{"compound": "La6Se5", "space_group": "C2/m", "method": "r²SCAN+rVV10", "mean Bader basin volume (La) [Å³]": 28.1, "mean Bader basin volume (Se) [Å³]": 32.7}
{"compound": "Li3Lu(BO3)2", "space_group": "P2_1/c", "method": "r²SCAN", "electrons per atom (filled shells, O 2p)": 5.0, "band centre from the valence band top (filled shells, O 2p) [eV]": -2.63}
{"compound": "amorphous zinc gallium tin oxide (Ga/(Zn+Ga+Sn) = 0.3, Sn/(Zn+Ga+Sn) = 0.28)", "method": "r²SCAN+rVV10", "remark": "a learned potential made the glass; this method failed its lab check; its conductivities tend to be low", "Allen-Feldman thermal conductivity (600 K) [W/(m K)]": 0.897}
{"compound": "ScNi2(100) (Fd-3m) deposited on HoS(100) (Fm-3m)", "method": "r²SCAN+rVV10", "work of separation [J/m²]": 2.03, "shortest distance across [Å]": 2.27, "contact potential [eV]": 1.90}